We ran r²SCAN on cation-ordered wurtzite N4WZn3 and found that its lattice thermal conductivity along a at 300 K by the Boltzmann equation in r2SCAN is 36.89 W/(m K), its lattice thermal conductivity along b at 300 K by the Boltzmann equation in r2SCAN is 33.02 W/(m K), its lattice thermal conductivity along c at 300 K by the Boltzmann equation in r2SCAN is 41.08 W/(m K), its free path beyond which half of the heat is carried at 300 K by the Boltzmann equation in r2SCAN is 208.7 nm, its mean lattice thermal conductivity with one isotope of each element at 300 K by the Boltzmann equation in r2SCAN is 41.97 W/(m K) and its share of the heat-carrying phonons' scattering that is by four-phonon collisions at 300 K by the Boltzmann equation in r2SCAN is 9.0 %.

We ran r²SCAN on the mercury cadmium telluride HgCd4Te5 (space group R3m, no. 160) and found that its lattice thermal conductivity along a at 300 K by the Boltzmann equation in r2SCAN is 1.66 W/(m K), its lattice thermal conductivity along b at 300 K by the Boltzmann equation in r2SCAN is 1.66 W/(m K), its lattice thermal conductivity along c at 300 K by the Boltzmann equation in r2SCAN is 1.18 W/(m K), its free path beyond which half of the heat is carried at 300 K by the Boltzmann equation in r2SCAN is 32.8 nm, its mean lattice thermal conductivity with one isotope of each element at 300 K by the Boltzmann equation in r2SCAN is 1.51 W/(m K) and its share of the heat-carrying phonons' scattering that is by four-phonon collisions at 300 K by the Boltzmann equation in r2SCAN is 34.9 %.

We ran r2SCAN+rVV10 on Mg2SSe2Zn (space group Cmc2_1, no. 36) and found that its lattice thermal conductivity along a at 300 K by the Boltzmann equation in r2SCAN is 9.38 W/(m K), its lattice thermal conductivity along b at 300 K by the Boltzmann equation in r2SCAN is 10.20 W/(m K), its lattice thermal conductivity along c at 300 K by the Boltzmann equation in r2SCAN is 10.59 W/(m K), its free path beyond which half of the heat is carried at 300 K by the Boltzmann equation in r2SCAN is 135.8 nm, its mean lattice thermal conductivity with one isotope of each element at 300 K by the Boltzmann equation in r2SCAN is 10.44 W/(m K) and its share of the heat-carrying phonons' scattering that is by four-phonon collisions at 300 K by the Boltzmann equation in r2SCAN is 11.7 %.

We ran r2SCAN+rVV10 on the silver zinc indium sulfide AgZnInS3 (space group Cm, no. 8) and found that its lattice thermal conductivity along a at 300 K by the Boltzmann equation in r2SCAN is 1.74 W/(m K), its lattice thermal conductivity along b at 300 K by the Boltzmann equation in r2SCAN is 2.51 W/(m K), its lattice thermal conductivity along c at 300 K by the Boltzmann equation in r2SCAN is 1.66 W/(m K), its free path beyond which half of the heat is carried at 300 K by the Boltzmann equation in r2SCAN is 23.8 nm, its mean lattice thermal conductivity with one isotope of each element at 300 K by the Boltzmann equation in r2SCAN is 2.03 W/(m K) and its share of the heat-carrying phonons' scattering that is by four-phonon collisions at 300 K by the Boltzmann equation in r2SCAN is 36.6 %.